Calculated properties

rutile germania [P4₂/mnm] was studied in WC, where its conventional cell volume (Z = 2) equals 58.14 Å³.
monoclinic Al₂Tl₄Ca₃ [C2/m] was studied in DFT (r2SCAN), where its conventional cell volume (Z = 2) equals 474.7 Å³.
Within DFT (r2SCAN), orthorhombic Mn₃MoCr₂Fe₆ [Immm] (remark: doubtful) is found to have a conventional cell volume (24 atoms) of 298.3 Å³.
Within SCAN, cubic SbRb3 [Fm-3m] is found to have a conventional cell volume of 683.2 Å³ and a number of atoms in the cell of 16.
monoclinic Cr₂Li₉F₁₅ [Cm] was studied in r2SCAN+U, where its conventional cell volume (Z = 2) equals 489.3 Å³ and its volume per atom equals 9.410 Å³.
Within r2SCAN+rVV10, triclinic CdBaAs₂O₇ [P1̄] is found to have a conventional cell volume (22 atoms) of 315.5 Å³.
Within r2SCAN+rVV10, HgCd [P63/mmc] is found to have a conventional cell volume (4 atoms) of 90.08 Å³.
Within r2SCAN+rVV10, trigonal Hf₂PNSe [P3̄m1] is found to have a conventional cell volume of 881.0 Å³, a number of atoms in the cell of 50 and a volume per atom of 17.62 Å³.
L12 triiron aluminide was studied in MACE-MPA-0 (machine-learned potential), where its conventional cell volume (Z = 1) equals 47.39 Å³.
Within r2SCANh, monoclinic HfLuSbO₆ [P2/c] is found to have a conventional cell volume (Z = 4) of 421.2 Å³.
Within DFT (PBEsol), Li2BaCdSb2 [C2/m] is found to have a conventional cell volume (Z = 2) of 300.5 Å³ and a volume per atom of 25.04 Å³.
monoclinic In₂SrBa₂As₄ [C2/m] was studied in DFT (PBEsol), where its conventional cell volume equals 524.4 Å³ and its number of formula units Z equals 2.
LiGaH4 [Cc] was studied in DFT (r2SCAN), where its conventional cell volume equals 344.4 Å³ and its number of formula units Z equals 4.
monoclinic ZrCu₂SSeTe [C2/m] was studied in DFT (r2SCAN), where its conventional cell volume (Z = 4) equals 549.7 Å³ and its volume per atom equals 22.90 Å³.
Within DFT (r2SCAN), rhombohedral CdMgSeTe [R3m] is found to have a conventional cell volume (hexagonal axes) of 369.0 Å³, a number of formula units Z of 3 and a volume per atom of 30.75 Å³.
tetragonal Bi₂Sr₅OSe [P4/mmm] was studied in DFT (r2SCAN), where its conventional cell volume (9 atoms) equals 290.2 Å³ and its volume per atom equals 32.24 Å³.